Simulation summary

According to HSE12s, Sc<sub>4</sub>InGaC<sub>2</sub> (P-6m2) has a unit cell volume (8 atoms) of 143.6 Å³. According to r2SCAN+rVV10, GaIrSe<sub>3</sub> (P2<sub>1</sub>/m) has a unit cell volume of 229.7 Å³ and a number of formula units Z of 2.